Computed values

Q: What does r2SCAN meta-GGA give for VSb2O4 (space group P42/mbc)?
A: The magnetic moment is 0.00 μB per formula unit.

Q: What does r2SCAN+rVV10 give for Rb<sub>3</sub>Pa<sub>3</sub>TiS<sub>8</sub> (space group R-3m)?
A: The total spin moment is 0.00 μB per formula unit.

Q: What does r2SCAN+rVV10 give for ScPt<sub>2</sub>In<sub>2</sub> (space group P-3m1)?
A: The net magnetic moment per formula unit is 0.00 μB.

Task: estimate the r2SCAN meta-GGA result for EuO3Ta (space group Pm-3m) (remark: the magnetic order is undecided).
Answer: total spin moment 7.01 μB/formula unit